{"formula": "trigonal In2Ga2AsP3", "sg": "P3m1, no. 156", "xc": "HSE06", "conventional cell volume [Å³]": 189.2, "number of formula units Z": 1}
{"formula": "hexagonal rubidium fluoride (RbF)", "sg": "P63/mmc, no. 194", "xc": "MACE-MPA-0 (machine-learned potential)", "cell volume V [Å³]": 111.5, "number of atoms in the cell": 4, "volume per atom [Å³]": 27.86}